{"compound": "Ir2Y2Ge", "space_group": "C2/c", "system": "193Ir Mössbauer spectrum", "method": "r2SCAN meta-GGA", "isomer shift against Ir metal (Ir) [mm/s]": 1.23}